Calculated properties

DFT (r2SCAN) gives MnScAlS2Se2 (P1) (remark: doubtful: the cell and its end members may not have kept one structure) an energy of mixing from MnSc2S2Se2 and MnAl2S2Se2 in the P1 structure of 4.140 meV/atom.